Calculated properties

3C-GaP
functional: r2SCAN+rVV10
orientation-averaged dn/dp: -8.90 10⁻³ per GPa
stress-optical constant C_max: 19.1 per TPa
maximum acousto-optic figure of merit M2 for longitudinal waves: 16.89 10⁻¹⁵ s³/kg
maximum n⁷p²/(ρv) for Brillouin scattering: 41.8 10⁻⁹ m² s/kg